r2SCAN meta-GGA predicts that ZrAuSb2 [Amm2, no. 38] has a unit-cell volume (Z = 2) of 184.3 Å³ and a volume per atom of 23.04 Å³.
DFT (PBE) gives TaC2 [P6/mmm, no. 191] a unit-cell volume (Z = 1) of 27.59 Å³ and a volume per atom of 9.198 Å³.
DFT-LDA gives Y2O3 [R-3m] a unit-cell volume (hexagonal axes) of 306.2 Å³ and a number of formula units Z of 3.
HSE06 hybrid DFT predicts that In4GaNSb4 [R3m, no. 160] has a unit-cell volume (hexagonal axes) of 890.7 Å³ and a number of atoms in the cell of 30.